Computed values

HfZrO4 (I41md), at 300 K
functional: r2SCAN meta-GGA
median free path (heat carriers): 44 nm
median speed (heat carriers): 3.4 km/s
median lifetime (heat carriers): 11 ps

ordered Ba<sub>0.5</sub>Sr<sub>1.5</sub>Ge (Pmc2<sub>1</sub>), temperature: 300 K
functional: r2SCAN meta-GGA
median free path (heat carriers): 10 nm
median speed (heat carriers): 1.6 km/s
median lifetime (heat carriers): 6.1 ps

BiCoSeO<sub>6</sub> (P-31c), temperature: 600 K
functional: r2SCAN+U
median free path (heat carriers): 4.3 nm
median speed (heat carriers): 2.4 km/s
median lifetime (heat carriers): 3.0 ps

Sr<sub>3</sub>MgPdO<sub>6</sub> (R-3c), temperature: 600 K
functional: r2SCAN meta-GGA
median free path (heat carriers): 13 nm
median speed (heat carriers): 3.3 km/s
median lifetime (heat carriers): 3.1 ps

BaVS<sub>3</sub> (barium vanadium trisulfide) (Cc), temperature: 300 K
functional: r2SCAN meta-GGA
median free path (heat carriers): 8.3 nm
median speed (heat carriers): 1.9 km/s
median lifetime (heat carriers): 4.4 ps

Mo2VCrO6 (R3), at 300 K
functional: r2SCAN+U
median free path (heat carriers): 91 nm
median speed (heat carriers): 3.6 km/s
median lifetime (heat carriers): 23 ps

BaBe<sub>2</sub>N<sub>2</sub> (I4/mcm), temperature: 300 K
functional: r2SCAN meta-GGA
median free path (heat carriers): 17 nm
median speed (heat carriers): 5.0 km/s
median lifetime (heat carriers): 3.2 ps

BaCu<sub>2</sub>O<sub>2</sub> (I4<sub>1</sub>/amd), temperature: 300 K
functional: r2SCAN meta-GGA
median free path (heat carriers): 11 nm
median speed (heat carriers): 1.7 km/s
median lifetime (heat carriers): 6.0 ps

wurtzite beryllium selenide, temperature: 600 K
functional: r2SCAN meta-GGA
median free path (heat carriers): 56 nm
median speed (heat carriers): 2.9 km/s
median lifetime (heat carriers): 21 ps

Ba<sub>2</sub>YS<sub>3</sub> (C2/m), temperature: 600 K
functional: r2SCAN+rVV10
median free path (heat carriers): 32 nm
median speed (heat carriers): 2.3 km/s
median lifetime (heat carriers): 12 ps